{"formula": "HfRh2Zn", "sg": "Immm", "xc": "SOGGA11", "unit cell volume (Z = 2) [Å³]": 125.0}